Computed values

r2SCAN+rVV10 with HSE06 band edges gives F at the Se position in Ga2TeSe4 (I4/m, No. 87) (in the growth environment that most promotes this defect) a formation energy with Fermi level in mid gap of 1.62 eV.

r2SCAN with HSE06 band edges gives Co on Zn's site in ZnGa2S4 (P-42m) (in the growth that favours it most) (remark: further charges may be stable) a formation energy with Fermi level in mid gap of -0.01 eV.

r2SCAN with HSE06 band edges gives Mg at the Al position in Ag2GaAlS4 (I-4, No. 82) (in the growth environment that most promotes this defect) (remark: further charges may be stable) a formation energy with Fermi level in mid gap of 0.17 eV.

r2SCAN with HSE06 band edges gives Sm on Pd's site in MgPd2PtO6 (Cmmm) (in equilibrium with the phases into which the crystal would decompose) a formation energy with Fermi level in mid gap of 2.08 eV.

r2SCAN+rVV10 with HSE06 band edges predicts that Mg at the Ga position in ordered GaSb0.75As0.25 (P-43m, No. 215) (in the growth environment that most promotes this defect) has a formation energy with Fermi level in mid gap of 0.67 eV.

r2SCAN+rVV10 with HSE06 band edges gives Tb at the Ag position in AgIn5Se8 (P-42m, No. 111) (in the growth environment that most promotes this defect) (remark: further charges may be stable) a formation energy with Fermi level in mid gap of 0.96 eV.

r2SCAN with HSE06 band edges predicts that a Be vacancy in ordered BeTe0.6Se0.4 (I-4m2, No. 119) (2a site (0, 0, 0), most favorable growth conditions for the defect) (remark: further charges may be stable) has a formation energy with Fermi level in mid gap of 0.62 eV.

r2SCAN with HSE06 band edges gives the Cu interstitial in Cs4Mg3H10 (Cmce, No. 64) (in equilibrium with the host's decomposition products) (remark: further charges may be stable) a formation energy with Fermi level in mid gap of 1.51 eV.

r2SCAN+rVV10 with HSE06 band edges predicts that N at the S position in PdGeSeS2 (C2/m, No. 12) (4i, frac. coords. 0.13 0 0.96, growth conditions minimizing the defect's E_form) has a formation energy with Fermi level in mid gap of 3.03 eV.

r2SCAN with HSE06 band edges predicts that F on S's site in FeSbS (P21/c) (in the growth that favours it most) (remark: further charges may be stable) has a formation energy with Fermi level in mid gap of 2.17 eV.

r2SCAN with HSE06 band edges gives interstitial H in rhombohedral LaOF (R-3m) (in the growth that favours it most) a formation energy with Fermi level in mid gap of 1.26 eV.

r2SCAN+rVV10 with HSE06 band edges predicts that interstitial Se in Zn2TeSe (I-42d) (in the growth that favours it most) (remark: further charges may be stable) has a formation energy with Fermi level in mid gap of 2.45 eV.

r2SCAN+rVV10 with HSE06 band edges predicts that a Pd vacancy in orthorhombic palladium disulfide (in the growth environment that most promotes this defect) (remark: further charges may be stable) has a formation energy with Fermi level in mid gap of 0.87 eV.

r2SCAN with HSE06 band edges predicts that Se at the S position in MgMo3S4 (P-1, No. 2) (2i, frac. coords. 0.21 0.67 0.2, growth conditions minimizing the defect's E_form) has a formation energy with Fermi level in mid gap of 0.20 eV.

r2SCAN with HSE06 band edges predicts that a Na-on-Pr antisite defect in NaPrO2 (I41/amd, No. 141) (in the growth environment that most promotes this defect) (remark: further charges may be stable) has a formation energy with Fermi level in mid gap of -0.38 eV.

r2SCAN+rVV10 with HSE06 band edges gives Si at the P position in BaP3 (C2/m, No. 12) (4i, frac. coords. 0.41 0 0.02, growth conditions minimizing the defect's E_form) a formation energy with Fermi level in mid gap of 1.22 eV.

r2SCAN+rVV10 with HSE06 band edges gives Li at the Hg position in ordered Hg0.5Zn0.5Se (Pna21, No. 33) (in the growth environment that most promotes this defect) a formation energy with Fermi level in mid gap of 0.18 eV.

r2SCAN with HSE06 band edges gives Fe at the Mg position in Li2MgSi (P-43m, No. 215) (Wyckoff position 3c at (0, 0.5, 0.5), growth conditions giving the defect its lowest formation energy) a formation energy with Fermi level in mid gap of 1.09 eV.

r2SCAN with HSE06 band edges gives a substitutional P atom in diamond cubic silicon (in the growth environment that most promotes this defect) (remark: further charges may be stable) a formation energy with Fermi level in mid gap of 0.27 eV.

r2SCAN with HSE06 band edges predicts that Li on Sr's site in Sr2Bi2O2Se3 (C2/m) (in the growth that favours it most) has a formation energy with Fermi level in mid gap of 0.03 eV.

r2SCAN with HSE06 band edges gives S at the N position in Sr3BN3 (P4/mmm, No. 123) (Wyckoff position 1c at (0.5, 0.5, 0), growth conditions giving the defect its lowest formation energy) (remark: further charges may be stable) a formation energy with Fermi level in mid gap of 0.79 eV.

r2SCAN+rVV10 with HSE06 band edges predicts that Al on Sn's site in Cs2CdSn3Se8 (P212121) (site 4a at 0.23 0.43 0.98, in the growth that favours it most) (remark: further charges may be stable) has a formation energy with Fermi level in mid gap of 0.50 eV.

r2SCAN+rVV10 with HSE06 band edges predicts that C at the As position in Ge2SiAs3 (C2/m, No. 12) (4i, frac. coords. 0.04 0 0.33, growth conditions minimizing the defect's E_form) has a formation energy with Fermi level in mid gap of 2.39 eV.

r2SCAN with HSE06 band edges predicts that the Li interstitial in rubidium hydrogen sulfate (Pc, No. 7) (in the growth environment that most promotes this defect) (remark: further charges may be stable) has a formation energy with Fermi level in mid gap of 2.15 eV.

r2SCAN with HSE06 band edges predicts that a Zn vacancy in silver zinc phosphate (P21, No. 4) (lattice site 2a (0.48 0.69 0.17), host decomposition products as atomic reservoirs) (remark: further charges may be stable) has a formation energy with Fermi level in mid gap of 1.17 eV.

r2SCAN+rVV10 with HSE06 band edges predicts that a Sr vacancy in SrZn2Sb2 (P-3m1, No. 164) (in the growth environment that most promotes this defect) has a formation energy with Fermi level in mid gap of 0.47 eV.

r2SCAN+rVV10 with HSE06 band edges predicts that Cr at the Mg position in Mg2HgCdSe4 (I-42m, No. 121) (in the growth environment that most promotes this defect) has a formation energy with Fermi level in mid gap of 1.22 eV.

r2SCAN with HSE06 band edges gives Se vacancy in ZnGa2Se4 (P-42m) (in the growth that favours it most) (remark: further charges may be stable) a formation energy with Fermi level in mid gap of 1.95 eV.

r2SCAN with HSE06 band edges gives a N interstitial in ordered Ga0.75Al0.25N (P-43m, No. 215) (in the growth environment that most promotes this defect) (remark: further charges may be stable) a formation energy with Fermi level in mid gap of 5.54 eV.

r2SCAN with HSE06 band edges gives a Hf-on-Er antisite defect in Er2HfS5 (Pnma, No. 62) (in the growth environment that most promotes this defect) a formation energy with Fermi level in mid gap of 0.08 eV.

r2SCAN with HSE06 band edges predicts that Mg on La's site in La2O2Te (I4/mmm) (in the growth that favours it most) has a formation energy with Fermi level in mid gap of 0.59 eV.

r2SCAN with HSE06 band edges predicts that Li at the Ge position in potassium germyl (P21/m, No. 11) (in equilibrium with the host's decomposition products) has a formation energy with Fermi level in mid gap of 1.13 eV.